Q: What does r²SCAN+rVV10 give for ZrGeSb in P4/nmm?
A: The lowest Grüneisen coefficient of Brillouin-zone-centre vibrations with frequencies exceeding 50 cm⁻¹ is 1.44, the −∂ln ω/∂ln V of the highest-frequency phonon at Γ is 1.82, the dω/dP of the highest Raman-active mode is 3.26 cm⁻¹ per GPa, the frequency shift per unit pressure of the highest Gamma-point phonon is 3.76 cm⁻¹ per GPa, the highest zone-centre vibrational wavenumber excluding the longitudinal-optical (LO) shift is 223 cm⁻¹ and the bulk modulus from hydrostatic compression is 108 GPa.